Computed values

crystal  symmetry  method  result
CuInF4  C2/m, monoclinic  PBE+D3(BJ)  unit cell volume (Z = 2) 173.4 Å³
SnS2 (tin(IV) sulfide)  P21/c, monoclinic  rev-vdW-DF2  unit-cell volume 324.7 Å³; number of formula units Z 4; volume per atom 27.06 Å³